Simulation summary

Within HSE, Fe at the In position in amorphous InGaZnO (atomic ratio In:Ga:Zn:O = 14.3:14.3:14.3:57.1) (mean over sites) (remark: this method missed its lab check; a learned potential made the glass; only 3 of 6 sites gave a value) is found to have a vertical level above valence band (charge 0 to +1) of -0.14 eV and a vertical level below conduction band (charge 0 to +1) of 2.91 eV. As on Ga's site in amorphous Ga2O3 (mean over sites) was studied in HSE (remark: this method missed its lab check; a learned potential made the glass), where its vertical level above valence band (charge -1 to 0) equals 2.65 eV and its vertical level below conduction band (charge -1 to 0) equals 1.11 eV.